Simulation summary

compound  space group  case  method  formation energy [eV/atom]  experiment
cubic GaIn₃As₄  No. 215  -  r2SCAN+rVV10  -0.1  -
chalcopyrite zinc silicon diarsenide  -  -  revPBE+D3  -0.1  formation enthalpy -92.9 kJ/mol, or -0.241 eV/atom
Ba6ZnCo5Si6O24  P1  -  r2SCAN+U  -2.8  -
monoclinic Cu₄Ge₂TeSSe₄  No. 8  1 + 1 superlattice  PET-OMat-S (machine-learned potential)  -0.2  -